First-principles data

Co2Sn2Th (space group P4/nmm) | r2SCAN | share of sunlight that a flat surface absorbs: 46 % | transmittance of daylight through a film 200 nm thick: 0.00 % | plasmonic quality −ε1/ε2 at 555 nm: 0.00 | reflectance at 555 nm: 49 %